DFT results

| formula | space group | functional | result |
|---|---|---|---|
| KMgMnBr6 | P-31c, No. 163 | r²SCAN+U+rVV10 | site-projected magnetic moment of Mn 4.18 μB; site-projected magnetic moment of Br -0.06 μB |
| CrTi3V2(PO4)6 | R3, No. 146 | r²SCAN+U | site-projected magnetic moment of Cr 2.39 μB |
| Y4InSnO | Cmcm, No. 63 | r2SCAN | site-projected magnetic moment of In -0.04 μB |
| ScNi4Pd | F-43m, No. 216 | r2SCAN | site-projected magnetic moment of Sc -0.09 μB; site-projected magnetic moment of Ni 0.52 μB; site-projected magnetic moment of Pd 0.07 μB |
| YbTcO3 | R3c, No. 161 | r2SCAN | site-projected magnetic moment of Yb 0.52 μB; site-projected magnetic moment of Tc 1.47 μB; site-projected magnetic moment of O 0.12 μB |
| Fr2UCl6 | P-3m1, No. 164 | r²SCAN+U | site-projected magnetic moment of U 1.88 μB |
| Rb2EuCl4 | I4/mmm, No. 139 | r²SCAN+rVV10 | site-projected magnetic moment of Eu 6.82 μB |
| ZrTi4Fe5 | P4/mmm, No. 123 | r2SCAN | site-projected magnetic moment of Zr -0.52 μB |
| Co4Zn5 | I4/mmm, No. 139 | r2SCAN | site-projected magnetic moment of Co 1.70 μB |
| TiNi14Si | P4/mmm, No. 123 | r2SCAN | site-projected magnetic moment of Ti -0.22 μB |
| ScNbSn | P4/nmm, No. 129 | r2SCAN | site-projected magnetic moment of Sc 0.23 μB; site-projected magnetic moment of Nb 0.10 μB |
| LiScUS4 | Imma, No. 74 | r2SCAN | site-projected magnetic moment of U 1.89 μB |
| Mo4Fe2N | Fd-3m, No. 227 | r2SCAN | site-projected magnetic moment of Fe 2.42 μB |
| CeEuCuTeSe2 | Cmcm, No. 63 | r²SCAN+rVV10 | site-projected magnetic moment of Ce 1.04 μB; site-projected magnetic moment of Eu 6.86 μB; site-projected magnetic moment of Se -0.03 μB |
| Rb2UBr5F | Cm, No. 8 | r²SCAN+U | site-projected magnetic moment of U 1.61 μB |
| PaOBr2 | R3m | r²SCAN+rVV10 | site-projected magnetic moment of Pa 0.64 μB |